First-principles data

crystal & space group & system & functional & remark & result \\
\hline
Zn$_3$Pt$_{12}$Y & Im-3m, no. 229 & - & r2SCAN meta-GGA & - & ΔE$_f$ -0.53 eV/atom \\
BiCaAsO$_6$ & P312, no. 149 & - & HSE06 hybrid DFT & - & calculated minimum direct band gap 3.423 eV \\
GaPd$_3$AuNi & P-6m2, no. 187 & - & HSE06 hybrid DFT & - & D(E) averaged from about 0.2 eV below to about 0.2 eV above E$_F$ 0.272 states/eV per atom \\
BaTaN3 & Cmcm & - & HSE12s & - & calculated bandgap energy 0.97 eV \\
GaY$_3$N & Pm-3m, no. 221 & - & r²SCAN+rVV10 & - & calculated density 5.52 g cm⁻³; E$_{compound}$ − E$_{competing}$ phases -16 meV per atom; cohesive energy (E$_{coh}$) 5.33 eV/atom; density of states at the Fermi level 0.37 per eV per atom \\
VCe$_3$O$_6$ & R-3, no. 148 & - & r²SCAN+U & - & calculated bandgap energy 0.00 eV \\
AgAu$_2$ & I4$_1$/amd, no. 141 & neutral Au vacancy (V$_{Au}$) (next to 6 Ag and 6 Au), 24-atom supercell & optB88-vdW & - & D(E) averaged from about 0.4 eV below to about 0.4 eV above E$_F$ 0.319 states/eV per atom \\
tetragonal Ta$_5$Si$_3$ & - & - & Eliashberg theory (on r²SCAN's linear response, with PBEsol's spin-orbit correction) & - & electronic heat capacity coefficient calculated with r2SCAN, after any correction for spin-orbit interaction 8.09 mJ/(mol K²); superconducting transition temperature from anisotropic Eliashberg theory in r2SCAN, including any correction for spin-orbit coupling 0.0 K; EPC constant λ 0.34; superconducting T$_c$ within the isotropic approximation to Eliashberg theory 0.0 K; λ$_{ep}$⟨(ħω)²⟩ in r²SCAN, including any correction for spin–orbit coupling 151 meV²; α²F-weighted log-average phonon energy from r2SCAN, including any correction for SOC 16.8 meV \\
Hf$_2$AgTeO$_8$ & Cmmm, no. 65 & evaluated at temperature T = 600 K & r2SCAN meta-GGA & - & κ$_L$ 6.3 W/m·K; κ$_L$ (isotopically pure) 6.3 W/m·K; lattice thermal conductivity of a polycrystal with 100 nm grains 5.0 W/m·K; lattice contribution to the thermal diffusivity 2.0 mm²/s; constant-volume heat capacity 3.11 MJ/(m³ K); heat-capacity-weighted anharmonic linewidth-to-frequency ratio in percent 3.3 \\
Al$_6$GaRu$_5$ & Immm, no. 71 & - & r2SCAN meta-GGA & - & NN Ru–Al separation 2.50 Å; NN Ga–Al separation 2.73 Å \\
Sn$_2$ZnLa$_2$ & C2/m, no. 12 & - & r2SCAN meta-GGA & - & average volume per atom 28.6 Å³ per atom \\
Hg$_2$MgS$_3$ & Cmc2$_1$, no. 36 & Hg vacancy (V$_{Hg}$), at the chemical potential limit most favorable to the defect & r²SCAN+rVV10 with HSE06 band edges & further charges may be stable & E$_f$(q = +4, E$_F$ = E$_{VBM}$) 0.31 eV; E$_f$(q = +3, E$_F$ = E$_{VBM}$) 0.44 eV; E$_f$(q = +2, E$_F$ = E$_{VBM}$) 0.62 eV; E$_f$(q = +1, E$_F$ = E$_{VBM}$) 1.83 eV; E$_f$(q = 0, E$_F$ = E$_{VBM}$) 2.17 eV; E$_f$(q = -2, E$_F$ = E$_{VBM}$) 3.80 eV \\
Mo(111) (Im-3m) on GeSe(100) (Pnma) & - & - & r²SCAN+rVV10 & - & shortest interfacial contact distance 2.43 Å; interface dipole -0.10 eV \\
CuTiSc & P4/nmm, no. 129 & - & r²SCAN+SOC & - & D(E) averaged from about 0.2 eV below to about 0.2 eV above E$_F$ 1.249 states/eV per atom \\
Fe3Co4 & R-3m & - & r2SCAN meta-GGA & - & plasma frequency 6.59 eV; rms electron group velocity at E$_F$ 6.35 ×10⁵ m/s; figure of merit ρ$_{0λ}$ 9.25 ×10⁻¹⁶ Ω m²; minimum plasma frequency 6.38 eV; plasma frequency along the direction where it is highest 6.68 eV; resistivity scaling figure of merit ρλ for the best axis 8.85 ×10⁻¹⁶ Ω m² \\
In$_4$HgP$_4$S & R3m, no. 160 & Hg vacancy (V$_{Hg}$) & DD-RSH-CAM & - & transition level (+2/-1) above E$_v$ 0.56 eV; transition level (+2/-1) below E$_c$ 0.67 eV; double acceptor level (-1/-2) above E$_v$ 0.76 eV; double acceptor level (-1/-2) below E$_c$ 0.48 eV \\